Simulation summary

Compound  Space group  Case  Method  Remark  Result
SrGaBi2  No. 123  -  r2SCAN+rVV10  -  formation energy -0.44 eV per atom
CdAsP  No. 24  (121) surface plane  DFT (r2SCAN)  -  surface energy 0.59 J/m²
Tb(10-11) deposited on MgB4(100)  -  -  r2SCAN+rVV10  this method failed a lab check: work of separation  work of separation 2.73 J/m²
trinickel diborate  No. 58  -  HSE06+D3  D3 may have made this false  static dielectric constant 7.2
K2NaCuF6 elpasolite  -  -  DFT (r2SCAN)  -  theoretical least direct gap 2.17 eV
Ba2SrGa2Si2  No. 71  -  DFT (r2SCAN)  -  elastic constant (C11) 102 GPa; elastic constant (C12) 13.1 GPa; elastic constant (C13) 17.9 GPa; elastic constant (C22) 70.7 GPa; elastic constant (C23) 21.5 GPa; elastic constant (C33) 65.6 GPa
C8H7ClO2S  No. 14  -  r2SCAN+rVV10  -  electron density of states mass 1.9 m_e; effective density of conduction states at 300 K 6.6e+19 per cm³; distance to the next conduction band 0.00 eV; hole mass 12 m_e; hole density of states mass 11 m_e; effective density of valence states at 300 K 8.7e+20 per cm³
palladium(II) selenite  No. 11  at 300 K  r2SCAN+rVV10  -  frequency below which heat is carried (50%) 51 cm-1; frequency below which heat is carried (90%) 186 cm-1
VRh2Ni  No. 123  on the lattice of TiRh2Ni  AM05  -  density of states within about 0.2 eV of the Fermi level 1.020 states/eV per atom; mean Fermi velocity 2.548 10⁵ m/s; largest spin moment on one atom 0.000 μB
ordered Ge0.4Sn0.6  No. 160  -  GFN1-xTB (tight binding)  -  volume 29.4 Å³ per atom
Pb(111) deposited on YPt2(111)  -  -  r2SCAN+rVV10  -  work of separation 1.96 J/m²; shortest distance across 2.80 Å; contact potential -0.148 eV
GaAl2N2As  No. 156  Cd_Al (site 3 of 4), 1 in 16  DFT (r2SCAN)  -  lattice constant a 3.382 Å; lattice constant c 17.11 Å; mean distance from the doped site to its 4 nearest neighbours 2.230 Å; change in volume per atom 1.440 %